According to r2SCAN meta-GGA, a neutral Y interstitial in Y2ScGa9 (space group P4/mmm) (24-atom cell) has a largest displacement magnitude among host-lattice atoms of 2.349 angstrom.

According to r2SCAN meta-GGA, Sn6Rh4Sc (space group No. 121) has a DOS(EF) of 0.47 per eV per atom.